{"compound": "rhombohedral W₄C₃", "space_group": "R3m, no. 160", "method": "PET-OMat-S (machine-learned potential)", "lowest optical phonon at the zone centre (negative if imaginary) [cm⁻¹]": 58.60}
{"compound": "MoCoRh5Pb", "space_group": "Pmmm", "method": "r²SCAN", "lowest optical phonon at the zone centre (negative if imaginary) [cm⁻¹]": 95.09}
{"compound": "cubic copper(I) nitride", "space_group": "Pm3̄m, no. 221", "method": "PBEsol", "lowest optical phonon at the zone centre (negative if imaginary) [cm⁻¹]": 89.48}
{"compound": "tetragonal NiPd₂Pt₂Fe₅", "space_group": "P4mm, no. 99", "method": "PBEsol", "lowest optical phonon at the zone centre (negative if imaginary) [cm⁻¹]": 53.60}